First-principles data

Formula	Symmetry	Case	Functional	Remark	Formation energy [eV per atom]
Cr4InMnS8	F-43m	-	r2SCAN	-	-1.02
Ba2La2Cu2Se3S3	P-1	2 + 2 superlattice	r2SCAN	-	-1.91
GeSi3TiV	P3_112	-	r2SCAN	-	-0.41
C6H4N4O2Zn	P2_12_12_1	-	r²SCAN+rVV10	-	-0.20
Cs2CdZrS4	Fddd	-	r²SCAN+rVV10	-	-1.46
ordered Mg2.5Zn0.5N2	Pmmn	-	r²SCANh	-	-0.70
Al12CaPt6	R-3m	-	r2SCAN	-	-0.87
Fe4Nb5P4	I4/m	-	r2SCAN	-	-0.76
CH8AsN3O4	P2_1/c	-	r²SCAN+rVV10	-	-0.74
C6H14F4HfN2O2	C2/c	-	r²SCAN+rVV10	-	-0.97
Rh4Si2Zn	P4/mmm	-	r2SCAN	-	-0.76
AgAl3As2Te2	P-4m2	-	PET-OMAD-S (machine-learned potential)	-	-0.33
PdCuAuIn	Pmmm	-	PET-OMat-S (machine-learned potential)	-	-0.27
K2O8Se2Sr	R-3m	-	r2SCAN	-	-1.71
Ag2BaIn2	Pnma	-	r2SCAN	-	-0.36
C4Ta4Zr	I4/m	-	LDA	doubtful: it includes the strain energy of another functional's geometry	-0.76